Simulation summary

Task: estimate the rVV10 result for Mo3Nb2S7Se3 (No. 8).
Answer: unit cell volume (30 atoms) 595.4 Å³

Task: estimate the DFT (PBEsol) result for Ni3MgS4 (No. 215).
Answer: volume of the conventional unit cell 131.1 Å³ and number of atoms in the cell 8

Task: estimate the HSEsol result for Ta3YN6 (No. 11).
Answer: unit cell volume (20 atoms) 221.2 Å³

Task: estimate the r2SCAN meta-GGA result for YHf2Ru3 (P4/mmm).
Answer: cell volume V 106.2 Å³ and number of atoms in the cell 6

Q: What does r2SCAN meta-GGA give for Os3Nd2B5 (No. 5)?
A: The volume of the unit cell is 285.4 Å³ and the number of atoms in the cell is 20.

Task: estimate the SCAN+rVV10 result for LaLiTe2 (No. 166).
Answer: unit cell volume (hexagonal axes, Z = 3) 377.6 Å³

Q: What does DFT-LDA give for lautite (CuAsS) (No. 62)?
A: The volume of the unit cell is 220.9 Å³ and the number of formula units Z is 4.

Task: estimate the r2SCAN+D4 result for ThBa3Se7 (No. 44).
Answer: unit cell volume 698.5 Å³ and number of formula units Z 2